According to r2SCAN meta-GGA, Sc3Pd2Ga9 [Immm] has a density of states at the Fermi energy of 0.22 per eV per atom.